{"formula": "orthorhombic MgBe2H6", "sg": "Ibam", "xc": "r²SCAN", "unit cell volume [Å³]": 345.6, "number of atoms in the cell": 36, "volume per atom [Å³]": 9.600}
{"formula": "TiMoCl6", "sg": "P312", "xc": "r²SCAN+U+rVV10", "cell volume [Å³]": 193.5, "number of atoms in the cell": 8}
{"formula": "rhombohedral CrVCo4Al2", "sg": "R-3m", "xc": "PBEsol", "cell volume V (hexagonal axes) [Å³]": 272.6, "number of formula units Z": 3, "volume per atom [Å³]": 11.36}
{"formula": "monoclinic Sn6S5Se", "sg": "C2/m", "xc": "CHGNet 0.3.0 (machine-learned potential)", "cell volume (Z = 2) [Å³]": 613.2}
{"formula": "orthorhombic BaIn2S2Se2", "sg": "Cccm", "xc": "r²SCAN", "unit cell volume (28 atoms) [Å³]": 850.3, "volume per atom [Å³]": 30.37}
{"formula": "monoclinic ZrMo3Te8", "sg": "Pm", "xc": "rVV10", "unit cell volume [Å³]": 326.9, "number of formula units Z": 1}
{"formula": "orthorhombic HfVAs", "sg": "Pnma", "xc": "r²SCAN", "conventional cell volume [Å³]": 193.1, "number of formula units Z": 4, "volume per atom [Å³]": 16.09}
{"formula": "SrN", "sg": "Cmce", "xc": "r²SCAN", "unit-cell volume (16 atoms) [Å³]": 287.2}
{"formula": "monoclinic SbGaSe2Te", "sg": "C2/m", "xc": "r²SCAN+D3(BJ)", "unit cell volume (20 atoms) [Å³]": 523.8}
{"formula": "tetragonal Nb2VRu", "sg": "P4/mmm", "xc": "PBE", "unit cell volume (Z = 1) [Å³]": 63.20}
{"formula": "orthorhombic AgAuIn2Bi2", "sg": "F222", "xc": "r²SCAN+SOC", "cell volume V [Å³]": 604.0, "number of atoms in the cell": 24}
{"formula": "hexagonal YTlSSe", "sg": "P63mc", "xc": "PBEsol", "unit-cell volume (8 atoms) [Å³]": 211.1, "volume per atom [Å³]": 26.39}